Q: What does MS0 give for the Nb-Ag-Co-Ni compound NbAgCo3Ni [R3m, #160] (remark: another spin order may be lower)?
A: The total spin moment is 3.23 μB per formula unit.

Task: estimate the DFT-PBEsol result for FeCo2Pt5 [Cmmm] (remark: another spin order may be lower).
Answer: total magnetic moment 8.26 μB per formula unit

Task: estimate the DFT-PBEsol result for sodium lithium cobalt sulfide (NaLiCoS2) [Cm, #8].
Answer: total spin moment 0.00 μB per formula unit

Q: What does DFT (r2SCAN) give for the Cu-Sn compound Cu3Sn [P63/mmc, #194]?
A: The total spin moment per formula unit is 0.00 μB.

Q: What does DFT-PBE give for YAu6Cd [P4/mmm]?
A: The net magnetisation is 0.00 μB per formula unit.

Task: estimate the r²SCAN+rVV10 result for thorium titanium antimonide (ThTiSb) [I4/mmm, #139].
Answer: magnetic moment 0.00 μB/formula unit

Q: What does DFT-PBEsol give for cobalt indium germanide (Co4In3Ge) [Pmmm, #47] (remark: another spin order may be lower)?
A: The net moment is 1.87 μB/formula unit.

Task: estimate the DFT (r2SCAN) result for vanadium nickel germanide (VNi6Ge) [P4/mmm, #123].
Answer: net magnetisation 0.00 μB per formula unit

Q: What does r²SCAN+D4 give for GeNbOI2Cl2F [P1, #1]?
A: The magnetic moment per formula unit is 0.00 μB.

Q: What does RPBE give for hafnium cobalt nickel silicide (HfCoNiSi2) [I-4m2, #119] (remark: other calculations of this phase find no net moment)?
A: The total magnetic moment is 0.79 μB per formula unit.

Q: What does DFT (r2SCAN) give for SnSbTe [P3m1, #156]?
A: The total magnetic moment per formula unit is 0.00 μB.

Q: What does r²SCAN+rVV10 give for cesium sodium bismuth antimonide (CsNaBiSb) [P212121, #19]?
A: The net magnetic moment is 0.00 μB per formula unit.

Task: estimate the r²SCAN0 result for LiYF4 [P3].
Answer: total spin moment 0.00 μB/formula unit

Q: What does DFT (r2SCAN) give for Sc2RhAl3 [P63/mmc]?
A: The net magnetic moment is 0.33 μB per formula unit.

Task: estimate the DFT-PBE result for the Sc-Zr-W compound ScZr2W6 [P-3m1, #164].
Answer: total magnetic moment 0.00 μB/formula unit

Q: What does DFT (r2SCAN) give for lithium nickel zinc germanide (LiNi4ZnGe2) [R-3m, #166]?
A: The net moment per formula unit is 0.00 μB.

Task: estimate the DFT (r2SCAN) result for the Ti-Ni-Zn compound TiNiZn2 [Fm-3m, #225].
Answer: total magnetic moment 0.00 μB/formula unit

Q: What does DFT (r2SCAN) give for samarium iridium boride (SmIr3B2) [P6/mmm, #191] (remark: 4f moments left out)?
A: The total spin moment is 0.00 μB per formula unit.

Q: What does DFT-PBEsol give for vanadium platinum silicide (VPtSi) [F-43m, #216] (remark: another spin order may be lower)?
A: The total magnetization per formula unit is 0.99 μB.

Task: estimate the hybrid DFT (HSE06) result for the Ca-Mn-Al compound CaMnAl6 [P4/mmm, #123] (remark: another spin order may be lower).
Answer: total magnetic moment per formula unit 3.41 μB

Q: What does r²SCAN+rVV10 give for AlIn4Li2As3Se4 [I-4m2, #119]?
A: The net magnetisation is 0.00 μB per formula unit.

Q: What does DFT (r2SCAN) give for Y7ScZr8N16 [P-1]?
A: The magnetic moment is 0.00 μB per formula unit.

Q: What does r²SCAN+U give for Cs2Fe2TiO5 [P-421m]?
A: The magnetic moment is 0.00 μB per formula unit.

Task: estimate the DFT (r2SCAN) result for the Ir-Co-Ni-Pt compound IrCo2NiPt4 [P4/mmm, #123] (remark: another spin order may be lower).
Answer: net moment 5.98 μB/formula unit